First-principles data

| Formula | Space group | Theory | Result |
|---|---|---|---|
| Mg2Ga2Te2S3 | P-3m1 | r2SCAN+rVV10 | exfoliation energy 16.1 meV/Å²; exfoliation energy 24 meV/atom; layer ionisation energy 5.28 eV |
| Sc3C2 | R-3m | r2SCAN+rVV10 | exfoliation energy 100.5 meV/Å²; exfoliation energy 196 meV/atom; exfoliation energy from a better stacking 105.1 meV/Å²; layer states at Fermi level 0.55 per eV per atom; layer work function 3.93 eV |
| Ti₂AsTe₂ | R3̄m, rhombohedral | r2SCAN+rVV10 | exfoliation energy 23.61 meV/Å² |
| LiZnBr₃ | P2₁/m, monoclinic | r2SCAN+rVV10 | exfoliation energy 14.0 meV/Å²; exfoliation energy 40 meV/atom; exfoliation energy from a better stacking 17.3 meV/Å²; layer ionisation energy 7.28 eV |
| tantalum triselenide (TaSe₃) | P2₁/m, monoclinic | r2SCAN+rVV10 | exfoliation energy 24.0 meV/Å² |
| Ge2Se3 | R-3m | optB86b-vdW | exfoliation energy 27.3 meV/Å² |
| Ga₂SeS | Pnma, orthorhombic | r2SCAN+D4 | exfoliation energy 14.5 meV/Å² |
| Cu₂PtBr₆ | R3̄, rhombohedral | r2SCAN+rVV10 | exfoliation energy 17.6 meV/Å²; exfoliation energy 72 meV/atom; layer ionisation energy 6.07 eV |
| calcium hexafluoroarsenate (Ca(AsF₆)₂) | P4̄m2, tetragonal | r2SCAN+rVV10 | exfoliation energy 9.3 meV/Å²; exfoliation energy 17 meV/atom; layer ionisation energy 10.99 eV; layer electron affinity 4.32 eV |
| FeTaTe₂ | P2₁/c, monoclinic | r2SCAN+rVV10 | exfoliation energy 23.0 meV/Å²; exfoliation energy 73 meV/atom; exfoliation energy from a better stacking 23.3 meV/Å²; layer states at Fermi level 0.23 per eV per atom; layer band overlap 0.10 eV |
| SbAsSe₃ | P3₁, trigonal | r2SCAN+rVV10 | exfoliation energy 17.5 meV/Å²; depth of a free layer's highest filled level below the vacuum's 5.79 eV; net moment of a free layer 0 μB per nm²; calculated excess of a free layer's least direct gap over its band gap 0.00 eV; calculated excess of a free layer's band gap over the crystal's 1.74 eV |
| Ag₂WSe₄ | I4̄2m, tetragonal | r2SCAN+rVV10 | exfoliation energy 19.5 meV/Å²; exfoliation energy 100 meV/atom; layer ionisation energy 5.31 eV |